Q: What does rev-vdW-DF2 give for ZrCu2Ga in Fm-3m?
A: The volume of the unit cell is 238.1 Å³ and the number of atoms in the cell is 16.

Q: What does DFT-PBEsol give for Ge2SiC in P3m1?
A: The volume of the conventional unit cell (8 atoms) is 127.5 Å³.

Task: estimate the DFT-HSE06 result for Rb2PdF3I in Amm2.
Answer: cell volume 343.8 Å³ and number of atoms in the cell 14

Q: What does SCAN give for GaBN2 in R3m?
A: The unit cell volume (hexagonal axes, 12 atoms) is 103.2 Å³.

Task: estimate the r2SCAN+rVV10 result for CsGa3Th3Te3 in C2/m.
Answer: volume of the conventional unit cell 1321 Å³ and number of formula units Z 4

Q: What does DFT-r2SCAN give for α-CdSO4?
A: The volume of the unit cell is 146.9 Å³ and the number of atoms in the cell is 12.

Task: estimate the SevenNet-0+D3(BJ) (machine-learned potential) result for Cu2Nb4O11 in C2/m.
Answer: volume of the conventional unit cell 479.7 Å³ and number of atoms in the cell 34

Task: estimate the AM05 result for A15 Cr3Ga in Pm-3n.
Answer: volume of the conventional unit cell (8 atoms) 93.04 Å³

Q: What does PBE+D3 give for Ba2Ag2PBi in P-6m2?
A: The cell volume V (6 atoms) is 182.0 Å³.

Task: estimate the PET-OMat-S (machine-learned potential) result for CaNi2P2 in I4/mmm.
Answer: cell volume 143.3 Å³ and number of formula units Z 2

Q: What does DFT-PBEsol give for TaWCrN3 in P3m1?
A: The volume of the unit cell (6 atoms) is 57.89 Å³ and the volume per atom is 9.648 Å³.

Task: estimate the r2SCAN+D4 result for ZrF2 in P6_3/mmc.
Answer: unit cell volume (6 atoms) 83.16 Å³ and volume per atom 13.86 Å³